WC-type niobium nitride by HSEsol → DOS within ~0.2 eV of EF 0.035 states/eV per atom
single-layer hafnium disulfide supported on yttrium (0001) by r2SCAN+rVV10 → unrelaxed W_sep 2.839 J m-2, monolayer–substrate separation 1.719 angstrom, contact work function 3.372 eV, vacuum-level shift ΔE_vac upon sheet adsorption 1.815 eV